Calculated properties

Task: estimate the HSE06 result for Bi₂F₁₂Mg (space group P-1, triclinic).
Answer: electronic permittivity 2.35, refractive index 1.53, birefringence 0.012, reflectance below the gap 0.044 and electronic polarisability 14.7 Å³ per formula unit

Task: estimate the r²SCAN result for Cs₂Mo₅O₁₆ (space group C2/c, monoclinic).
Answer: mean Bader charge (Cs) 0.93 e, mean Bader charge (Mo) 2.79 e and mean Bader charge (O) -0.99 e

Task: estimate the r2SCAN+rVV10 result for Ce₂CuRbS₄ (space group Cmcm, orthorhombic).
Answer: electron density of states mass 1.1 m_e, effective density of conduction states at 300 K 3e+19 per cm³, distance to the next conduction band of its spin 0.00 eV, hole density of states mass 29 m_e, effective density of valence states at 300 K 3.9e+21 per cm³ and distance to the next valence band of its spin 0.00 eV

Q: What does HSE06 give for F₄IrO₂Rb₂ (space group C2/m, monoclinic)?
A: The sizes of the largest moments within atomic spheres (Ir) is 0.31 μB and the sizes of the largest moments within atomic spheres (O) is 0.22 μB.

Q: What does r²SCAN give for Ag₂Al₃Ba (space group P6/mmm, hexagonal)?
A: The permittivity at 633 nm (ε1) is -9.6 and the permittivity at 633 nm (ε2) is 21.

Task: estimate the HSE06 result for N at the O position complexed with an Y vacancy (N_O–V_Y) in cubic yttrium(III) oxide (space group Ia-3, cubic).
Answer: net spin moment (charge +4) 0 μB, net spin moment (charge +2) 0 μB, net spin moment (charge +1) 1 μB, net spin moment (charge 0) 2 μB and net spin moment (charge -3) 1 μB

Task: estimate the SevenNet-0 (machine-learned potential) result for neutral In on the Sc site (In_Sc) (12-fold site) in Al₂InSc₅ (space group I4/mcm, tetragonal) (32 atoms per supercell, pure elements as reference).
Answer: formation energy 0.11 eV

Task: estimate the HSE06 result for a Bi interstitial (Biᵢ) in tetragonal scheelite bismuth orthovanadate.
Answer: transition level above valence band (+3/+2) 2.31 eV, transition level below conduction band (+3/+2) 0.98 eV, transition level above valence band (+2/+1) 3.20 eV and transition level below conduction band (+2/+1) 0.09 eV

Task: estimate the HSE06 result for GeSeSn₂Te₂ (space group P3m1, trigonal) (-1% (0001) biaxial strain).
Answer: calculated band gap 0.42 eV

Task: estimate the r²SCAN result for an AlO₆Sc₃(21-34) slab (space group R-3, rhombohedral) (ScO-terminated, with ScO₂ beneath, from the bulk band edges).
Answer: surface electron affinity 1.31 eV

Q: What does r2SCAN+rVV10 give for As₂Ba₂Ca₂O (space group I4/mmm, tetragonal) (at T = 300 K)?
A: The median speed (heat carriers along the best direction) is 2.0 km/s and the median lifetime (heat carriers along the best direction) is 11 ps.

Q: What does r2SCAN+rVV10 shifted to the HSE06 gap give for boron diselenide (BSe₂) (space group P2₁/c, monoclinic)?
A: The refractive index at 589 nm (nearly perpendicular to the ab plane) is 1.91, the refractive index at 589 nm (at 7° from a) is 2.60 and the refractive index at 589 nm (along b) is 2.85.